First-principles data

SCAN gives Cs<sub>2</sub>PbF<sub>2</sub>Br<sub>4</sub> (I4/mmm, tetragonal) (constrained to the Cs<sub>2</sub>PbF<sub>2</sub>Cl<sub>4</sub> lattice) a CBM effective mass of 0.44 m_0. r²SCAN gives SrCrU<sub>2</sub>N<sub>5</sub> (Immm, orthorhombic) a CBM effective mass of 2.90 m_0. r²SCAN gives ordered Cd<sub>0.6</sub>Hg<sub>0.4</sub>S (Imm2, orthorhombic) a CBM effective mass of 0.09 m_0. r2SCAN+rVV10 predicts that Eu4OCl6 (P63mc) has a CBM effective mass of 0.46 m_0. r²SCAN gives La<sub>6</sub>ZnGe<sub>2</sub>S<sub>14</sub> (P3, trigonal) a CBM effective mass of 1.10 m_0. r2SCAN+rVV10 gives C<sub>2</sub>H<sub>3</sub>N (P2<sub>1</sub>/c, monoclinic) a CBM effective mass of 2.10 m_0. LAK gives ordered Ge<sub>0.8</sub>Sn<sub>0.1</sub>Si<sub>0.1</sub> (Cm, monoclinic) (remark: doubtful) a CBM effective mass of 0.15 m_0. r²SCAN gives Cr<sub>2</sub>PaIO<sub>8</sub> (Cmmm, orthorhombic) a CBM effective mass of 0.90 m_0. r2SCAN+U gives Ni2AlO2(BO3) (Pbam) a CBM effective mass of 9.20 m_0. TASK predicts that NaCaIrH<sub>6</sub> (P4/nmm, tetragonal) has a CBM effective mass of 0.56 m_0. r2SCAN+U predicts that Cl5K2U (Pnma) has a CBM effective mass of 17.00 m_0. GLLB-SC predicts that ordered Sn<sub>2</sub>Si<sub>2</sub>H<sub>3</sub>Cl<sub>5</sub> (P-1, triclinic) has a CBM effective mass of 1.98 m_0. r²SCAN predicts that Sr<sub>3</sub>OS<sub>2</sub> (P-3m1, trigonal) has a CBM effective mass of 0.46 m_0. r²SCAN predicts that BaTl<sub>2</sub>S<sub>2</sub>Se<sub>2</sub> (Cccm, orthorhombic) has a CBM effective mass of 0.41 m_0. r2SCAN+rVV10 gives C6H16Cl6N4O4Re (P-1) a CBM effective mass of 9.70 m_0. r²SCAN predicts that SrZn<sub>2</sub>F<sub>6</sub> (P-31m, trigonal) has a CBM effective mass of 0.53 m_0. r²SCAN gives BaMg<sub>2</sub>Hf<sub>2</sub>O<sub>7</sub> (I4/mmm, tetragonal) a CBM effective mass of 0.57 m_0. r²SCAN gives Ag<sub>2</sub>ZnSiS<sub>2</sub>Te<sub>2</sub> (Cm, monoclinic) a CBM effective mass of 0.18 m_0. GGA-PBEsol predicts that La<sub>3</sub>YS<sub>6</sub> (P3m1, trigonal) (remark: doubtful) has a CBM effective mass of 0.58 m_0. r²SCAN predicts that ordered Hg<sub>0.25</sub>Mg<sub>0.75</sub>Te<sub>0.25</sub>Se<sub>0.75</sub> (R3m, rhombohedral) has a CBM effective mass of 0.17 m_0. r2SCAN+rVV10 predicts that Cs<sub>2</sub>MgTiS<sub>4</sub> (Fddd, orthorhombic) has a CBM effective mass of 2.40 m_0. r2SCAN+rVV10 gives Rb<sub>3</sub>La<sub>2</sub>AcTe<sub>6</sub> (C2/m, monoclinic) a CBM effective mass of 0.57 m_0. r2SCAN+U predicts that K3Ca2WO6 (C2/m) has a CBM effective mass of 2.60 m_0. r2SCAN+rVV10 predicts that Rb<sub>2</sub>VTe<sub>3</sub> (P-1, triclinic) has a CBM effective mass of 4.60 m_0. r2SCAN+rVV10 predicts that LaSb<sub>3</sub>Te<sub>6</sub> (P2<sub>1</sub>/m, monoclinic) has a CBM effective mass of 0.44 m_0. r²SCAN gives KAcZn<sub>2</sub>H<sub>8</sub> (P-3, trigonal) a CBM effective mass of 1.40 m_0. r²SCAN gives BaCaB<sub>2</sub>O<sub>5</sub> (C2, monoclinic) a CBM effective mass of 0.64 m_0. r²SCAN gives PbGaNpO<sub>5</sub> (C2/c, monoclinic) a CBM effective mass of 4.00 m_0. r2SCAN+rVV10 gives C<sub>6</sub>H<sub>16</sub>Br<sub>2</sub>GeP<sub>2</sub> (C2/c, monoclinic) a CBM effective mass of 1.20 m_0. r²SCAN predicts that Zn<sub>4</sub>MnSe<sub>4</sub>S (Imm2, orthorhombic) has a CBM effective mass of 0.20 m_0. HSE06+D3 predicts that C<sub>2</sub>N<sub>2</sub>Te<sub>2</sub> (P2<sub>1</sub>2<sub>1</sub>2<sub>1</sub>, orthorhombic) (pressurized to 4 GPa) has a CBM effective mass of 1.21 m_0. r²SCAN predicts that PrCrO4Cl (C2/m) has a CBM effective mass of 2.80 m_0.